Calculated properties

Q: What does DFT (r2SCAN) give for Sr4OF6 (P42/nmc, No. 137)?
A: The electron mass (in the ab plane) is 0.59 m_e and the electron mass (along c) is 0.53 m_e.

Q: What does DFT (r2SCAN) give for the (310) surface of YZr4N4 (I4/m)?
A: The surface energy is 1.46 J/m².

Q: What does hybrid DFT (HSE06) give for In2H2Te2SO11 (C2/c)?
A: The calculated band gap is 5.11 eV.

Task: estimate the DFT (r2SCAN) result for ZrInSn2 (P4/mmm, No. 123).
Answer: quadrupole coupling size (In) 383 MHz, highest NQR line (In) 63.8 MHz, field gradient Vzz (Sn) 10.2 ×10²¹ V/m² and field gradient's asymmetry (Sn) 0.00

Task: estimate the hybrid DFT (HSE06) result for Mn3Ir4Ga (Pmmm) (remark: doubtful: it includes the strain energy of another functional's geometry).
Answer: formation energy -0.23 eV per atom

Q: What does r²SCAN + SOC give for electrons in CaBi3O6 (R-3) (remark: The undoped crystal's own electrons and holes change the coefficient by 10 μV/K or more up to 10²¹ per cm³ at 300 K, up to 10²¹ at 600 K and up to 10²¹ at 900 K, and the second set's often at heavier doping and lower temperature too. Those values, of which some even have their sign reversed, hang on the overlap, and on giving electrons and holes the same relaxation time. r2SCAN can close a real gap. HSE06 gives these bands no gap)?
A: The Seebeck coefficient at 300 K (doping 1e+18 per cm³) is 10 μV/K, the Seebeck coefficient at 300 K (doping 1e+19 per cm³) is 10 μV/K, the Seebeck coefficient at 300 K (doping 1e+20 per cm³) is 10 μV/K and the Seebeck coefficient at 300 K (doping 1e+21 per cm³) is 14 μV/K.

Task: estimate the r²SCAN+U result for a V_P^{×} center in SrCo2(PO4)2 (P-1, No. 2) (2i site at (0.11, 0.78, 0.69), P-rich conditions).
Answer: unrelaxed formation energy 15.94 eV and change of net moment 1 μB

Q: What does r²SCAN+U shifted to the HSE06 gap give for LiMn2SnO6 (P1)?
A: The calculated onset above band gap is 0.41 eV, the onset of direct absorption at 10 per μm is 2.15 eV, the direct absorption at 589 nm is 6.8 per μm and the efficiency of an ideal solar cell 0.5 μm thick by direct absorption is 20.3 %.

Task: estimate the DFT (r2SCAN) result for ordered CdHf0.5Zr0.5N2 (P2/m, No. 10) (remark: doubtful).
Answer: hole mass (harmonic mean over directions) 0.610 m_e

Task: estimate the r²SCAN+rVV10 with HSE06 band edges result for a B_Se center in Tl3BSe3 (P21/m, No. 11) (Wyckoff position 4f (0.25, 0.58, 0.17)) (remark: From another starting structure this defect rearranged the whole cell, so a lower form exists, its energies are upper limits, and its levels may be wrong).
Answer: zero phonon line (electron capture at charge +1) 0.65 eV, relaxation energy (electron capture at charge +1) 0.35 eV, mean phonon energy (electron capture at charge +1) 49 meV and classical barrier to nonradiative capture (electron capture at charge +1) 0.06 eV

Q: What does DFT (r2SCAN) give for the (111) surface of Cs2SiF6 (Fm-3m)?
A: The surface ionization energy is 7.82 eV.

Task: estimate the HISS result for a neutral Sc vacancy (3-fold site) in Sc3P2Bi (P63/mmc) (36-atom cell).
Answer: density of states within about 0.4 eV of the Fermi level 0.250 states/eV per atom